| Compound | Space group | System | Method | Result |
|---|---|---|---|---|
| tetragonal barium hydride bromide | P4/nmm | 300 K | r²SCAN+rVV10 | a-axis lattice thermal conductivity 4.0 W/mK; lattice thermal conductivity along [010] 4.0 W/mK; c-axis phonon thermal conductivity kph 2.7 W/mK |
| magnesium scandium selenide spinel | - | 300 K | r²SCAN | lattice thermal conductivity 7.1 W/mK; lattice thermal conductivity κl in the absence of isotopic disorder 7.2 W/mK; lattice thermal conductivity including grain-boundary scattering (100 nm grains) 3.7 W/mK; thermal diffusivity α (lattice only) 4.6 mm²/s; CV/V 1.56 MJ/(m³ K); Cv-weighted anharmonic phonon linewidth as % of frequency 1.2 |
| tetragonal tantalum mononitride | I4_1md | 600 K | r²SCAN | a-axis lattice thermal conductivity 220 W/mK; lattice thermal conductivity along [010] 220 W/mK; c-axis phonon thermal conductivity kph 110 W/mK |
| cubic ZnMnCr4Te8 | F-43m | 600 K | r²SCAN+rVV10 | lattice thermal conductivity 3.9 W/mK; lattice thermal conductivity κl in the absence of isotopic disorder 4.0 W/mK; lattice thermal conductivity including grain-boundary scattering (100 nm grains) 2.3 W/mK; thermal diffusivity α (lattice only) 2.5 mm²/s; CV/V 1.55 MJ/(m³ K); Cv-weighted anharmonic phonon linewidth as % of frequency 2.2 |
| monoclinic PtGeS3 | C2/m | 600 K | r²SCAN+rVV10 | lattice thermal conductivity 8.6 W/mK; lattice thermal conductivity κl in the absence of isotopic disorder 8.8 W/mK; lattice thermal conductivity including grain-boundary scattering (100 nm grains) 6.0 W/mK; thermal diffusivity α (lattice only) 4.7 mm²/s; CV/V 1.85 MJ/(m³ K); Cv-weighted anharmonic phonon linewidth as % of frequency 1.5 |
| trigonal MgPdF6 | P-31c | 300 K | r²SCAN | a-axis lattice thermal conductivity 6.7 W/mK; lattice thermal conductivity along [010] 6.7 W/mK; c-axis phonon thermal conductivity kph 9.4 W/mK |
| Ba7Cr(BO3)6 | P-1 | at 300 K | r²SCAN+U | a-axis lattice thermal conductivity 1.1 W/mK; lattice thermal conductivity along [010] 1.1 W/mK; c-axis phonon thermal conductivity kph 1.2 W/mK |
| YAlSe3 | Cmc21 | at 600 K | r²SCAN+rVV10 | a-axis lattice thermal conductivity 3.3 W/mK; lattice thermal conductivity along [010] 0.42 W/mK; c-axis phonon thermal conductivity kph 1.9 W/mK |
| MgIn2(BO3)2 | P-1 | at 300 K | r²SCAN | a-axis lattice thermal conductivity 6.0 W/mK; lattice thermal conductivity along [010] 3.8 W/mK; c-axis phonon thermal conductivity kph 2.8 W/mK |
| Ca2ScSbO6 | P21/c | at 300 K | r²SCAN | lattice thermal conductivity 6.9 W/mK; lattice thermal conductivity κl in the absence of isotopic disorder 6.9 W/mK; lattice thermal conductivity including grain-boundary scattering (100 nm grains) 4.7 W/mK; thermal diffusivity α (lattice only) 2.6 mm²/s; CV/V 2.65 MJ/(m³ K); Cv-weighted anharmonic phonon linewidth as % of frequency 1.8 |
| ZnBeS2 | Pna21 | at 600 K | r²SCAN | lattice thermal conductivity 7.9 W/mK; lattice thermal conductivity κl in the absence of isotopic disorder 8.0 W/mK; lattice thermal conductivity including grain-boundary scattering (100 nm grains) 3.7 W/mK; thermal diffusivity α (lattice only) 3.4 mm²/s; CV/V 2.33 MJ/(m³ K); Cv-weighted anharmonic phonon linewidth as % of frequency 1.7 |
| cubic Be3Mn4Ge3O12S | P-43n | 300 K | r²SCAN+U | lattice thermal conductivity 10 W/mK; lattice thermal conductivity κl in the absence of isotopic disorder 10 W/mK; lattice thermal conductivity including grain-boundary scattering (100 nm grains) 4.4 W/mK; thermal diffusivity α (lattice only) 4.7 mm²/s; CV/V 2.20 MJ/(m³ K); Cv-weighted anharmonic phonon linewidth as % of frequency 1.1 |